Simulation summary

r2SCAN with spin–orbit coupling predicts that monoclinic silver magnesium gallium telluride (AgMgGaTe3) (Cm) (remark: The undoped crystal's own electrons and holes change the coefficient by 10 μV/K or more up to 10¹⁸ per cm³ at 600 K and up to 10¹⁹ at 900 K, and the second set's often at heavier doping and lower temperature too. Those values, of which some even have their sign reversed, hang on the gap, and on giving electrons and holes the same relaxation time. r2SCAN usually makes a gap too narrow. HSE06 gives these bands a gap of 0.97 eV) has an intrinsic Seebeck coefficient at 300 K of -362 uV/K, an intrinsic Seebeck coefficient at 600 K of -196 uV/K and an intrinsic Seebeck coefficient at 900 K of -144 uV/K.

HSE06 with spin–orbit coupling predicts that tetragonal Bi2O2Te (I4/mmm) has an intrinsic Seebeck coefficient at 300 K of -3 uV/K, an intrinsic Seebeck coefficient at 600 K of -13 uV/K and an intrinsic Seebeck coefficient at 900 K of -21 uV/K.

HSE06 with spin–orbit coupling gives ZnWN2 (P63mc) a S_a (undoped, 300 K) of 1 uV/K, a S_a (undoped, 600 K) of -23 uV/K, a S_a (undoped, 900 K) of -29 uV/K, an undoped c-axis Seebeck coefficient at 300 K of -230 uV/K, an undoped c-axis Seebeck coefficient at 600 K of -187 uV/K and an undoped c-axis Seebeck coefficient at 900 K of -169 uV/K.

HSE06 with spin–orbit coupling gives tetragonal aluminum bismuth antimonide (Al2BiSb) (I-42d) an intrinsic Seebeck coefficient at 600 K of -446 uV/K and an intrinsic Seebeck coefficient at 900 K of -272 uV/K.

HSE06 with spin–orbit coupling predicts that tetragonal Cu3PO4 (I-42m) has an intrinsic Seebeck coefficient at 900 K of -596 uV/K.

r2SCAN with spin–orbit coupling predicts that AuAsS (Pca21) (remark: The undoped crystal's own electrons and holes change the coefficient by 10 μV/K or more up to 10¹⁸ per cm³ at 600 K and up to 10¹⁹ at 900 K, and the second set's often at heavier doping and lower temperature too. Those values hang on the gap, and on giving electrons and holes the same relaxation time. r2SCAN usually makes a gap too narrow. HSE06 gives these bands a gap of 0.84 eV) has a S_a (undoped, 300 K) of 417 uV/K, a S_a (undoped, 600 K) of 333 uV/K, a S_a (undoped, 900 K) of 311 uV/K, a thermoelectric power of the undoped crystal parallel to the b axis at 300 K of -458 uV/K, a thermoelectric power of the undoped crystal parallel to the b axis at 600 K of -288 uV/K and a thermoelectric power of the undoped crystal parallel to the b axis at 900 K of -254 uV/K.

HSE06 with spin–orbit coupling gives half-Heusler ThRhSb an intrinsic Seebeck coefficient at 600 K of -126 uV/K and an intrinsic Seebeck coefficient at 900 K of -107 uV/K.

r2SCAN with spin–orbit coupling gives YInSeS (P-6m2) (remark: The undoped crystal's own electrons and holes change the coefficient by 10 μV/K or more up to 10¹⁸ per cm³ at 900 K, and the second set's often at heavier doping and lower temperature too. Those values hang on the gap, and on giving electrons and holes the same relaxation time. r2SCAN usually makes a gap too narrow. HSE06 gives these bands a gap of 1.16 eV) an intrinsic Seebeck coefficient at 600 K of 439 uV/K and an intrinsic Seebeck coefficient at 900 K of 312 uV/K.

r2SCAN with spin–orbit coupling gives orthorhombic CuSnAsS4 (Imma) (remark: The undoped crystal's own electrons and holes change the coefficient by 10 μV/K or more up to 10¹⁸ per cm³ at 300 K, up to 10¹⁹ at 600 K and up to 10²⁰ at 900 K, and the second set's often at heavier doping and lower temperature too. Those values, of which some even have their sign reversed, hang on the gap, and on giving electrons and holes the same relaxation time. r2SCAN usually makes a gap too narrow. HSE06 gives these bands a gap of 0.66 eV) a S_a (undoped, 300 K) of -102 uV/K, a S_a (undoped, 600 K) of -34 uV/K, a S_a (undoped, 900 K) of -50 uV/K, a thermoelectric power of the undoped crystal parallel to the b axis at 300 K of -41 uV/K, a thermoelectric power of the undoped crystal parallel to the b axis at 600 K of -19 uV/K and a thermoelectric power of the undoped crystal parallel to the b axis at 900 K of -44 uV/K.

r2SCAN with spin–orbit coupling predicts that trigonal Pd3P2S8 (P-3m1) has a S_a (undoped, 900 K) of -299 uV/K and an undoped c-axis Seebeck coefficient at 900 K of -520 uV/K.

r2SCAN with spin–orbit coupling gives NbO2 (P2/c) (remark: The undoped crystal's own electrons and holes change the coefficient by 10 μV/K or more up to 10²¹ per cm³ at 300 K, up to 10²¹ at 600 K and up to 10²¹ at 900 K, and the second set's often at heavier doping and lower temperature too. Those values, of which some even have their sign reversed, hang on the overlap, and on giving electrons and holes the same relaxation time. r2SCAN can close a real gap) a thermopower S (undoped, best-conducting direction, 300 K) of 25 uV/K, a thermopower S (undoped, best-conducting direction, 600 K) of 35 uV/K, a thermopower S (undoped, best-conducting direction, 900 K) of 35 uV/K, a Seebeck coeff. (intrinsic, 2nd most conductive direction, 300 K) of -3 uV/K, a Seebeck coeff. (intrinsic, 2nd most conductive direction, 600 K) of -27 uV/K and a Seebeck coeff. (intrinsic, 2nd most conductive direction, 900 K) of -39 uV/K.

HSE06 with spin–orbit coupling gives Cd2ZnO3 (Imm2) an intrinsic Seebeck coefficient at 900 K of -523 uV/K.

HSE06 with spin–orbit coupling gives orthorhombic yttrium niobium rhodium antimonide (YNbRh2Sb2) (Pmn21) an intrinsic Seebeck coefficient at 600 K of 82 uV/K and an intrinsic Seebeck coefficient at 900 K of 33 uV/K.

r2SCAN with spin–orbit coupling gives monoclinic lanthanum niobium oxide (LaNb7O12) (P21/c) (remark: The undoped crystal's own electrons and holes change the coefficient by 10 μV/K or more up to 10¹⁹ per cm³ at 600 K and up to 10²⁰ at 900 K, and the second set's often at heavier doping and lower temperature too. Those values hang on the gap, and on giving electrons and holes the same relaxation time. r2SCAN usually makes a gap too narrow. In the DFT code and without spin-orbit coupling, HSE06 gives these bands a gap of 1.21 eV) a thermopower S (undoped, best-conducting direction, 300 K) of 31 uV/K, a thermopower S (undoped, best-conducting direction, 600 K) of 105 uV/K, a thermopower S (undoped, best-conducting direction, 900 K) of 76 uV/K, a Seebeck coeff. (intrinsic, 2nd most conductive direction, 300 K) of 179 uV/K, a Seebeck coeff. (intrinsic, 2nd most conductive direction, 600 K) of 63 uV/K and a Seebeck coeff. (intrinsic, 2nd most conductive direction, 900 K) of 21 uV/K.

r2SCAN with spin–orbit coupling predicts that monoclinic Hg3TeSe2 (Cc) (remark: The undoped crystal's own electrons and holes change the coefficient by 10 μV/K or more up to 10¹⁹ per cm³ at 300 K, up to 10²⁰ at 600 K and up to 10²⁰ at 900 K, and the second set's often at heavier doping and lower temperature too. Those values, of which some even have their sign reversed, hang on the gap, and on giving electrons and holes the same relaxation time. r2SCAN can close a real gap. HSE06 gives these bands a gap of 0.01 eV) has an intrinsic Seebeck coefficient at 300 K of -54 uV/K, an intrinsic Seebeck coefficient at 600 K of -50 uV/K and an intrinsic Seebeck coefficient at 900 K of -44 uV/K.

r2SCAN with spin–orbit coupling gives monoclinic Cu2ZrTeSeS (C2/m) (remark: The undoped crystal's own electrons and holes change the coefficient by 10 μV/K or more up to 10¹⁹ per cm³ at 600 K and up to 10¹⁹ at 900 K, and the second set's often at heavier doping and lower temperature too. Those values hang on the gap, and on giving electrons and holes the same relaxation time. r2SCAN usually makes a gap too narrow. HSE06 gives these bands a gap of 0.70 eV) a thermopower S (undoped, best-conducting direction, 300 K) of 317 uV/K, a thermopower S (undoped, best-conducting direction, 600 K) of 188 uV/K, a thermopower S (undoped, best-conducting direction, 900 K) of 136 uV/K, a Seebeck coeff. (intrinsic, 2nd most conductive direction, 300 K) of 413 uV/K, a Seebeck coeff. (intrinsic, 2nd most conductive direction, 600 K) of 261 uV/K and a Seebeck coeff. (intrinsic, 2nd most conductive direction, 900 K) of 218 uV/K.